Simulation summary

compound	space group	theory	result
La₂FeGa₂Ge₄	I4/mmm, no. 139	r2SCAN	lanthanum 5d density of states at the Fermi energy per eV per lanthanum atom 0.34; lanthanum 4f density of states at the Fermi energy per eV per lanthanum atom 0.16; iron 3d density of states at the Fermi energy per eV per iron atom 1.19; gallium 4s density of states at the Fermi energy per eV per gallium atom 0.055; gallium 4p density of states at the Fermi energy per eV per gallium atom 0.18; germanium 4s density of states at the Fermi energy per eV per germanium atom 0.046
CaMgBi₂	I4/mmm, no. 139	r²SCAN+rVV10	calcium 3d density of states at the Fermi energy per eV per calcium atom 0.27; bismuth 6s density of states at the Fermi energy per eV per bismuth atom 0.013; bismuth 6p density of states at the Fermi energy per eV per bismuth atom 0.30
Ta₂Ru₅B₂P	P4/mbm, no. 127	r2SCAN	tantalum 5d density of states at the Fermi energy per eV per tantalum atom 0.38; ruthenium 4d density of states at the Fermi energy per eV per ruthenium atom 0.21; boron 2p density of states at the Fermi energy per eV per boron atom 0.060; phosphorus 3p density of states at the Fermi energy per eV per phosphorus atom 0.082
Y₄Pd₂Zn₅	P2/m, no. 10	r2SCAN	yttrium 4d density of states at the Fermi energy per eV per yttrium atom 0.91; palladium 4d density of states at the Fermi energy per eV per palladium atom 0.12; zinc 3d density of states at the Fermi energy per eV per zinc atom 0.008
WRu3	Pm-3m	r2SCAN	tungsten 5d density of states at the Fermi energy per eV per tungsten atom 0.40; ruthenium 4d density of states at the Fermi energy per eV per ruthenium atom 0.89
W5O11(PO4)2	P21	r²SCAN+U	tungsten 5d density of states at the Fermi energy per eV per tungsten atom 0.26; phosphorus 3p density of states at the Fermi energy per eV per phosphorus atom 0.004; oxygen 2p density of states at the Fermi energy per eV per oxygen atom 0.020
ordered RhIn₀.₂Ga₀.₈	P4/mmm, no. 123	r2SCAN	rhodium 4d density of states at the Fermi energy per eV per rhodium atom 0.33; indium 5s density of states at the Fermi energy per eV per indium atom 0.025; indium 5p density of states at the Fermi energy per eV per indium atom 0.16; gallium 4s density of states at the Fermi energy per eV per gallium atom 0.042; gallium 4p density of states at the Fermi energy per eV per gallium atom 0.12
Zr₅Ga₂Bi₂	Cmce, no. 64	r2SCAN	zirconium 4d density of states at the Fermi energy per eV per zirconium atom 1.08; gallium 4s density of states at the Fermi energy per eV per gallium atom 0.008; gallium 4p density of states at the Fermi energy per eV per gallium atom 0.11; bismuth 6s density of states at the Fermi energy per eV per bismuth atom 0.013; bismuth 6p density of states at the Fermi energy per eV per bismuth atom 0.14
InGa4Bi	P6/mmm	r2SCAN	indium 5s density of states at the Fermi energy per eV per indium atom 0.16; indium 5p density of states at the Fermi energy per eV per indium atom 0.23; gallium 4s density of states at the Fermi energy per eV per gallium atom 0.070; gallium 4p density of states at the Fermi energy per eV per gallium atom 0.26; bismuth 6s density of states at the Fermi energy per eV per bismuth atom 0.024; bismuth 6p density of states at the Fermi energy per eV per bismuth atom 0.67
Sr₂Pd₃AgSn₄	P-4m2, no. 115	r2SCAN	strontium 4d density of states at the Fermi energy per eV per strontium atom 0.45; palladium 4d density of states at the Fermi energy per eV per palladium atom 0.24; silver 4d density of states at the Fermi energy per eV per silver atom 0.083; tin 5s density of states at the Fermi energy per eV per tin atom 0.053; tin 5p density of states at the Fermi energy per eV per tin atom 0.55
Zr2Ni3Ge	P63/mmc	r2SCAN	zirconium 4d density of states at the Fermi energy per eV per zirconium atom 1.04; nickel 3d density of states at the Fermi energy per eV per nickel atom 0.58; germanium 4s density of states at the Fermi energy per eV per germanium atom 0.040; germanium 4p density of states at the Fermi energy per eV per germanium atom 0.16
HfAgGa	P-6m2, no. 187	r2SCAN	hafnium 5d density of states at the Fermi energy per eV per hafnium atom 1.01; silver 4d density of states at the Fermi energy per eV per silver atom 0.072; gallium 4s density of states at the Fermi energy per eV per gallium atom 0.009; gallium 4p density of states at the Fermi energy per eV per gallium atom 0.20
Y₈SiAs₃Te₄	R-3m, no. 166	r²SCAN+rVV10	yttrium 4d density of states at the Fermi energy per eV per yttrium atom 0.58; silicon 3p density of states at the Fermi energy per eV per silicon atom 0.094; arsenic 4s density of states at the Fermi energy per eV per arsenic atom 0.003; arsenic 4p density of states at the Fermi energy per eV per arsenic atom 0.063; tellurium 5s density of states at the Fermi energy per eV per tellurium atom 0.003; tellurium 5p density of states at the Fermi energy per eV per tellurium atom 0.079
Dy2Pd2Cd	P4/mbm	r2SCAN	dysprosium 5d density of states at the Fermi energy per eV per dysprosium atom 1.07; palladium 4d density of states at the Fermi energy per eV per palladium atom 0.12; cadmium 4d density of states at the Fermi energy per eV per cadmium atom 0.009
Mg₆IrIn₂	P-62m, no. 189	r2SCAN	iridium 5d density of states at the Fermi energy per eV per iridium atom 0.22; indium 5s density of states at the Fermi energy per eV per indium atom 0.058; indium 5p density of states at the Fermi energy per eV per indium atom 0.59
CaYNi₄In₂	Pmm2, no. 25	r2SCAN	calcium 3d density of states at the Fermi energy per eV per calcium atom 0.28; yttrium 4d density of states at the Fermi energy per eV per yttrium atom 0.56; nickel 3d density of states at the Fermi energy per eV per nickel atom 0.82; indium 5s density of states at the Fermi energy per eV per indium atom 0.046; indium 5p density of states at the Fermi energy per eV per indium atom 0.39